DFT results

According to r²SCAN, Ta12ScGd3O36 (#8) has a unit cell volume (104 atoms) of 1285 Å³.

At the GGA-PBE level, Al5GaAsP5 (#8) shows a unit-cell volume (Z = 2) of 403.6 Å³ and a volume per atom of 16.82 Å³.

At the LDA level, Ru5W (#189) shows a cell volume of 80.38 Å³ and a number of atoms in the cell of 6.

According to GGA-PBEsol, Zn2HgS3 (#119) has a unit-cell volume (Z = 2) of 253.8 Å³.

According to r²SCAN, OsFe3B8 (Amm2) has a cell volume V of 192.0 Å³ and a number of atoms in the cell of 24.

At the GGA-PBE level, Al2AsSb (#115) shows a cell volume of 107.5 Å³ and a number of atoms in the cell of 4.

According to GGA-PBEsol, CdZnSi2As4 (I-4) has a conventional cell volume of 359.3 Å³ and a number of formula units Z of 2.

According to r²SCAN, AuBa2As (#225) has a unit-cell volume (Z = 4) of 508.7 Å³.

At the r²SCAN level, Ba8Sr7MoO32 (#1) shows a volume of the unit cell (Z = 1) of 775.7 Å³.

At the r²SCAN level, W6AlTa (#123) shows a conventional cell volume (Z = 1) of 128.0 Å³.

At the r²SCAN+rVV10 level, HfZr3OCl4 (R3m) shows a volume of the unit cell (hexagonal axes, Z = 3) of 566.2 Å³.

At the GGA-PBEsol level, CuCa2O2Cl2 (#139) shows a unit cell volume of 218.6 Å³ and a number of formula units Z of 2.

At the OFR2 level, inverse perovskite InTi3N shows a unit cell volume (5 atoms) of 72.28 Å³ and a volume per atom of 14.46 Å³.

At the PBEsol+D3(BJ) level, SnZnAg2S4 (#121) shows a unit cell volume (Z = 2) of 347.6 Å³ and a volume per atom of 21.73 Å³.

According to SevenNet-0 (machine-learned potential), CdB2TiO6 (#148) has a cell volume (hexagonal axes, 30 atoms) of 314.0 Å³ and a volume per atom of 10.47 Å³.

At the HSE level, BiCu3S4 (#121) shows a cell volume (16 atoms) of 326.0 Å³.

At the r²SCAN level, CdSr2TeO6 (#14) shows a unit cell volume of 275.4 Å³ and a number of formula units Z of 2.

According to r²SCAN+rVV10, NbLi3O4 (#121) has a unit cell volume of 178.7 Å³ and a number of formula units Z of 2.

At the r²SCAN+rVV10 level, MoZnB4C16N16 (#164) shows a conventional cell volume of 559.4 Å³ and a number of atoms in the cell of 38.

According to r²SCAN, In2Al4P3As3 (#8) has a unit cell volume of 559.0 Å³ and a number of formula units Z of 2.

At the r²SCAN+rVV10 level, 6H-PbI2 shows a unit cell volume (9 atoms) of 381.6 Å³.

According to HSE, Cu3AsSe2S2 (#35) has a unit-cell volume (Z = 2) of 319.1 Å³.

At the optB86b-vdW level, Al3BN2As2 (#156) shows a cell volume V of 113.7 Å³ and a number of atoms in the cell of 8.

At the HSE12 level, Pt2Nb (#227) shows a unit cell volume of 389.8 Å³, a number of atoms in the cell of 24 and a volume per atom of 16.24 Å³.